Calculated properties

InGa3Al2Sb6 in Pmm2 by PET-OMAD-S (machine-learned potential) -> polycrystalline shear modulus in the Voigt-Reuss-Hill approximation 25.69 GPa, VRH Young's modulus 65.38 GPa, Poisson's ratio νH in the Hill approximation 0.273, Vickers hardness (empirical model) 3.879 GPa, longitudinal wave speed cL in a polycrystal 3.988 km/s, vt (polycrystal) 2.230 km/s
Ta4CrFe3 in P4/mmm by r2SCAN meta-GGA -> density of states at the Fermi level with spin-orbit coupling 0.61 per eV per atom, cohesive energy with SOC 5.95 eV/atom
SrBi2O6 in P-31m, at 600 K by r2SCAN meta-GGA -> upper cut-off frequency enclosing 50% of the integrated spectral thermal conductivity κ(ω) 54 1/cm, upper cut-off frequency enclosing 90% of the integrated spectral thermal conductivity κ(ω) 190 1/cm
Gd3CuGeS7 in P63 by r2SCAN meta-GGA -> distance to the convex hull 0.0 meV/atom, cohesive energy (E_coh) 5.04 eV/atom, ρ 5.53 g/cm^3; vs experimental value: density = 5.6055 g/cm³ (hexagonal, calculated from X-ray cell)